First-principles data

At the r²SCAN+rVV10 level, CsScO2 in P4/nmm shows a cell volume V of 150.9 Å³ and a number of atoms in the cell of 8.
According to DFT (PBEsol), GaInSeTe in #46 has a cell volume V of 421.4 Å³, a number of formula units Z of 4 and a volume per atom of 26.34 Å³.
According to r2SCAN meta-GGA, IrNiMnScY in #57 has a cell volume V of 367.8 Å³ and a number of formula units Z of 4.
At the HISS level, IrTa₄ in #87 shows a cell volume V of 169.9 Å³, a number of formula units Z of 2 and a volume per atom of 16.99 Å³.
According to r²SCAN+U+rVV10, CoMgBr₄ in #12 has a cell volume V of 307.9 Å³ and a number of formula units Z of 2.
According to r²SCAN+rVV10, EuFrPS₄ in #11 has a cell volume V (14 atoms) of 385.4 Å³.
At the r2SCAN meta-GGA level, Rh₃NiCa₂ in #166 shows a cell volume V (hexagonal axes) of 305.1 Å³ and a number of formula units Z of 3.
According to PET-OMat-S (machine-learned potential), CaMnSb2 in P4/nmm has a cell volume V (8 atoms) of 200.6 Å³.
According to PET-OMat-S (machine-learned potential), TaRh2 in Pnma has a cell volume V of 183.6 Å³, a number of atoms in the cell of 12 and a volume per atom of 15.30 Å³.
According to PET-OMat-S (machine-learned potential), GaIn₂PAs₂ in #156 has a cell volume V (Z = 1) of 160.1 Å³.
According to r2SCAN meta-GGA, NaMgSO₄F in #15 has a cell volume V of 365.4 Å³ and a number of formula units Z of 4.
According to r2SCAN meta-GGA, Li4CuNBr2 in Immm has a cell volume V (Z = 2) of 275.3 Å³.
At the HSE06 hybrid DFT level, CrCsP₂S₇ in #5 shows a cell volume V (22 atoms) of 594.4 Å³.
According to r²SCAN+D4, 1T-RhTe₂ in #164 has a cell volume V (3 atoms) of 72.15 Å³ and a volume per atom of 24.05 Å³.
According to PET-OMat-S (machine-learned potential), CrLiO₂ in #12 (remark: doubtful) has a cell volume V of 73.51 Å³ and a number of atoms in the cell of 8.
At the r2SCAN meta-GGA level, MoTaN₂ in #164 shows a cell volume V (Z = 1) of 41.64 Å³.
At the PET-MAD-S 1.6 (machine-learned potential) level, MoW₇ in #115 shows a cell volume V of 129.1 Å³, a number of formula units Z of 1 and a volume per atom of 16.13 Å³.
At the LDA+U level, TiSn2O6 in P-31m shows a cell volume V (9 atoms) of 100.9 Å³.
According to r2SCAN meta-GGA, Ga3AlN2As2 in R3m has a cell volume V (hexagonal axes) of 399.3 Å³, a number of formula units Z of 3 and a volume per atom of 16.64 Å³.
At the r2SCAN meta-GGA level, chalcopyrite SnMgP₂ shows a cell volume V (Z = 4) of 400.2 Å³.
According to DFT (PBEsol), LuGe in #11 has a cell volume V (Z = 2) of 81.66 Å³ and a volume per atom of 20.41 Å³.
According to r²SCAN+rVV10, InCl in #63 has a cell volume V of 225.0 Å³, a number of atoms in the cell of 8 and a volume per atom of 28.13 Å³.
According to r2SCAN meta-GGA, Ti₂CaTe₅ in #123 has a cell volume V (8 atoms) of 233.1 Å³.
At the HSE06 hybrid DFT level, Sn₂ZnMgO₆ in #44 shows a cell volume V of 334.4 Å³ and a number of formula units Z of 2.